Q: What does HSE06 hybrid DFT give for tetragonal TaZnAl<sub>2</sub> (space group I-4m2)?
A: The conventional cell volume is 125.2 Å³ and the number of formula units Z is 2.

Q: What does DFT (PBEsol) give for NaAlPb2O6 (space group R3)?
A: The conventional cell volume (hexagonal axes) is 368.4 Å³ and the number of formula units Z is 3.

Q: What does r2SCAN meta-GGA give for V4CAs2 (space group Pbam)?
A: The conventional cell volume is 182.7 Å³ and the number of formula units Z is 2.

Q: What does AM05 give for hexagonal Ga<sub>3</sub>N<sub>2</sub>P (space group P6<sub>3</sub>mc)?
A: The conventional cell volume is 170.7 Å³ and the number of formula units Z is 2.

Q: What does r2SCAN meta-GGA give for orthorhombic SrPbSn<sub>2</sub>O<sub>6</sub> (space group Imm2)?
A: The conventional cell volume (Z = 2) is 269.0 Å³.

Q: What does r2SCAN meta-GGA give for monoclinic Ga<sub>3</sub>BN<sub>2</sub>As<sub>2</sub> (space group Pm)?
A: The conventional cell volume is 115.9 Å³ and the number of formula units Z is 1.

Q: What does MACE-MPA-0 (machine-learned potential) give for monoclinic STO (space group P2<sub>1</sub>/m)?
A: The conventional cell volume is 165.5 Å³, the number of atoms in the cell is 10 and the volume per atom is 16.55 Å³.

Task: estimate the PBE+D3 result for Ru3Sn7 (space group Im-3m).
Answer: conventional cell volume (Z = 4) 822.4 Å³

Task: estimate the PET-OMAD-S (machine-learned potential) result for rhombohedral antimony.
Answer: conventional cell volume (hexagonal axes) 178.6 Å³ and number of atoms in the cell 6

Task: estimate the r2SCAN meta-GGA result for orthorhombic MgAgCd<sub>2</sub> (space group Pmmn).
Answer: conventional cell volume (Z = 2) 155.4 Å³ and volume per atom 19.43 Å³

Q: What does PET-OMat-S (machine-learned potential) give for trigonal HfSiC<sub>2</sub> (space group P3m1)?
A: The conventional cell volume is 106.2 Å³ and the number of formula units Z is 2.

Task: estimate the DFT (PBEsol) result for orthorhombic NbW (space group Cmmm).
Answer: conventional cell volume 65.69 Å³, number of formula units Z 2 and volume per atom 16.42 Å³